First-principles data

| crystal | symmetry | theory | result |
|---|---|---|---|
| cubic RbTe₂O₆ | Fd3̄m, No. 227 | r²SCAN | mean Bader basin volume (Rb) 29.3 Å³; mean Bader basin volume (Te) 9.5 Å³; mean Bader basin volume (O) 15.3 Å³ |
| Ba2YAg5Se6 | C2/m | r²SCAN+rVV10 | mean Bader basin volume (Ag) 20.6 Å³; mean Bader basin volume (Ba) 26.7 Å³; mean Bader basin volume (Y) 15.5 Å³; mean Bader basin volume (Se) 30.3 Å³ |
| hexagonal Ti₃Mn₂Ga₃ | P6̄2m, No. 189 | r²SCAN | mean Bader basin volume (Ti) 11.1 Å³; mean Bader basin volume (Mn) 16.2 Å³; mean Bader basin volume (Ga) 19.2 Å³ |
| monoclinic C₁₁H₁₅NO₂ | P2₁, No. 4 | r²SCAN+rVV10 | mean Bader basin volume (C) 9.3 Å³; mean Bader basin volume (H) 5.9 Å³; mean Bader basin volume (O) 15.8 Å³; mean Bader basin volume (N) 9.4 Å³ |